Simulation summary

With WC, we obtain for Sn3SeTe2 in #164 a cell volume V (6 atoms) of 180.6 Å³.
Calculations on RhPd3O6 in #65 with r²SCAN yield a volume of the conventional unit cell (20 atoms) of 225.4 Å³.
With SevenNet-0+D3(BJ) (machine-learned potential), we obtain for O in #136 (remark: doubtful: it relaxed to a cell whose proportions differ from the given one's by over 8%) a conventional cell volume (4 atoms) of 79.66 Å³ and a volume per atom of 19.92 Å³.
With r²SCAN, we obtain for SnNaP in #186 a unit cell volume of 153.4 Å³ and a number of formula units Z of 2.
With SevenNet-0 (machine-learned potential), we obtain for RhNaRbF6 in #149 a unit cell volume of 171.0 Å³ and a number of formula units Z of 1.
Calculations on Ag2Cu in #69 with HISS (remark: doubtful: the cells may differ in a second way, such as a distortion that only some of them made, so their differences needn't come from the stated change) yield a unit-cell volume of 190.5 Å³ and a number of atoms in the cell of 12.
With GGA-PBEsol, we obtain for La3KCs2Te6 in #12 a unit-cell volume (Z = 2) of 974.6 Å³.
Calculations on BiAu2In in #187 with PET-MAD-S 1.6 (machine-learned potential) yield a cell volume of 95.65 Å³ and a number of atoms in the cell of 4.